First-principles data

[PBEsol] zinc-blende GaSb (space group #216), at 1 GPa: cell volume per atom = 28.0 Å3/atom
[a study of an altermagnet's splitting in HSE06 (with r2SCAN+U+rVV10's k-mesh correction)] VF4 (space group #53) (remark: from a coarse k-mesh): mean altermagnetic spin-splitting energy calculated with the HSE06 hybrid functional = 0.003 eV